Task: estimate the DFT-r2SCAN result for Ga2Zn3CdAg2S8 in P1, No. 1.
Answer: Frohlich parameter (hole) 1.2 and electron Fröhlich coupling constant 0.50

Task: estimate the DFT-r2SCAN result for wurtz-stannite ZnCu2SiS4.
Answer: Frohlich parameter (hole) 0.70 and electron Fröhlich coupling constant 0.35